Q: What does r²SCAN give for Y2HfPt4Ga3 (space group P-4m2)?
A: The maximum ρλ over the transport axes is 41.2 ×10⁻¹⁶ Ω m².

Q: What does r²SCAN give for MnCo4Al5 (space group P4/mmm)?
A: The maximum ρλ over the transport axes is 86.1 ×10⁻¹⁶ Ω m².